Computed values

With MS0, we obtain for CdPtAu6 (I4/mmm) a cell volume V (16 atoms) of 268.6 Å³. Calculations on Ca3GeO (Imma) with DFT-PBEsol yield a unit cell volume of 408.2 Å³, a number of atoms in the cell of 20 and a volume per atom of 20.41 Å³.